DFT results

In5AlP5Sb (Pmm2), +2% uniaxial strain along [100] by r²SCAN → calculated lowest direct bandgap 0.572 eV
CdZnSeTe (I212121) by r2SCANh → calculated lowest direct bandgap 1.666 eV
AgGa2S3Cl (Cm) by AK13 → calculated lowest direct bandgap 2.683 eV
C4H10F4GeS2 (P21/c) by r2SCAN+rVV10 → calculated lowest direct bandgap 5.032 eV